## α-WCl₆
MACE-MPA-0 (a learned potential that was trained on PBE), at its own relaxed structure and not DFT's results
volume of the unit cell (hexagonal axes): 655.8 Å³
number of atoms in the cell: 21
volume per atom: 31.23 Å³

## monoclinic MoReS₂Te₂ (space group Cm)
rVV10 results
cell volume: 538.0 Å³
number of atoms in the cell: 24